Computed values

We ran LDA on BeMg$_2$ZnS$_4$ (P$\bar{4}$2m) and found that its unit cell volume is 150.4 Å³ and its number of formula units Z is 1.

We ran r²SCAN on tetragonal EuPtZn2Ge (I4mm) and found that its unit cell volume (10 atoms) is 191.8 Å³ and its volume per atom is 19.18 Å³.

When ordered Cd$_{0.75}$Zn$_{0.25}$S (P$\bar{4}$3m) is calculated with PET-OMat-S (machine-learned potential), the unit cell volume (8 atoms) is 196.3 Å³.

We ran GGA-PBEsol on WN (Cmcm) and found that its unit cell volume (Z = 8) is 159.6 Å³.

We ran r²SCAN on Hf$_2$Hg$_2$N (P$\bar{3}$m1) and found that its unit cell volume (5 atoms) is 87.85 Å³.

We ran r2SCAN+rVV10 on Li$_2$SrTa$_2$O$_7$ (I4/mmm) and found that its unit cell volume is 279.6 Å³ and its number of formula units Z is 2.

We ran PET-MAD-S 1.6 (machine-learned potential) on ZnLa$_2$ (Cmcm) (remark: doubtful: it relaxed to a cell whose proportions differ from the given one's by over 8%) and found that its unit cell volume (Z = 4) is 352.6 Å³.

We ran rSCAN on Cr3MnAl2 (P4mm) and found that its unit cell volume (6 atoms) is 71.91 Å³.

We ran MACE-MPA-0 (machine-learned potential) on Sr$_2$CuAl (R3m) and found that its unit cell volume (hexagonal axes, Z = 3) is 409.8 Å³ and its volume per atom is 34.15 Å³.

We ran PET-OMat-S (machine-learned potential) on SrP$_3$ (C2/m) and found that its unit cell volume is 356.8 Å³ and its number of formula units Z is 4.

When Fe$_5$Ga (C2/m) is calculated with GGA-PBEsol, the unit cell volume is 136.1 Å³ and the number of formula units Z is 2.

We ran GGA-PBEsol on MgGaSn (F$\bar{4}$3m) and found that its unit cell volume (12 atoms) is 302.2 Å³ and its volume per atom is 25.18 Å³.

When D03 Fe$_3$Ga is calculated with r²SCAN, the unit cell volume is 194.8 Å³, the number of atoms in the cell is 16 and the volume per atom is 12.17 Å³.

We ran PBE+U on V$_2$CrMnO$_6$ (P2$_1$/m) and found that its unit cell volume (20 atoms) is 207.6 Å³ and its volume per atom is 10.38 Å³.

We ran GGA-PBE on Ga2Al4AsPSb4 (P3m1) and found that its unit cell volume is 328.1 Å³ and its number of formula units Z is 1.

When La$_5$P$_4$Br (I4/m) is calculated with r2SCAN+rVV10, the unit cell volume (20 atoms) is 553.4 Å³.